Within r²SCAN, Y6NS5 (C2/m, No. 12) is found to have a G-modulus of 62.7 GPa, a Young's modulus of 156 GPa, a Poisson ratio (ν) of 0.24, a calculated density of 4.88 g/cm³, a B of 101 GPa and a universal anisotropy index (5G_V/GR + KV/KR − 6) of 0.87. Within r2SCAN+U, CuMnFeO4 (P4122) is found to have a ⟨V_Bader⟩(Cu) of 12.4 Å³, a ⟨V_Bader⟩(Mn) of 6.9 Å³, a ⟨V_Bader⟩(Fe) of 7.7 Å³ and a ⟨V_Bader⟩(O) of 11.6 Å³. TbCu4Al8 (I4/mmm, No. 139) was studied in r²SCAN, where its Tb 5d projected DOS at the Fermi level (states/eV per Tb atom) equals 0.58, its Cu 3d projected DOS at the Fermi level (states/eV per Cu atom) equals 0.067 and its Al 3p projected DOS at the Fermi level (states/eV per Al atom) equals 0.18. NaEu2Te3 (C2/c) was studied in HSE, where its theoretical bandgap Eg for a single spin orientation equals 2.51 eV. Within r²SCAN, Th6Mn23-type Zr6Fe23 (Fm-3m) is found to have a closest Fe–Fe contact distance of 2.40 Å and a Zr–Fe nearest-neighbor distance of 2.87 Å. Within HSE, Rb5F6 (C2/m, No. 12) is found to have a theoretical bandgap Eg for a single spin orientation of 8.19 eV. Cs4AgAuP2 (C2/m, No. 12) was studied in r2SCAN+rVV10, where its cell volume per atom equals 33.6 Å^3/atom. GaSbO3 (R3m, No. 160) was studied in r²SCAN, where its ΔHf equals -1.69 eV per atom. Si0.6Al0.4O1.54N0.17 in contact with GaN was studied in r²SCAN (remark: a learned potential made the glass), where its insulator mass density ρ equals 2.423 g/cm³ and its optical permittivity of the dielectric equals 2.402. melt-quenched amorphous Si0.69Ca0.31O0.676N0.676 was studied in r2SCAN+rVV10 (remark: a learned potential made the glass), where its average Ca Born effective charge Z* equals 2.40 e, its average N Born effective charge Z* equals -2.29 e, its average O Born effective charge Z* equals -1.97 e and its average Si Born effective charge Z* equals 3.09 e. Mg2InSbO6 (R3, No. 146) was studied in HSE, where its theoretical bandgap equals 4.07 eV. Within r2SCAN+rVV10, Ga2Te2Se (Cc, No. 9) is found to have a stiffness matrix element C11 of 53.8 GPa, a stiffness matrix element C12 of 14.1 GPa, a stiffness matrix element C13 of 17.1 GPa, a stiffness matrix element C22 of 37.7 GPa, a stiffness matrix element C23 of 23.6 GPa and a stiffness matrix element C33 of 89.8 GPa.